According to HSEsol, the (010) surface of TiMo (Pmmn) (14.1 Å film) has a theoretical E$_{gap}$ of 0.00 eV.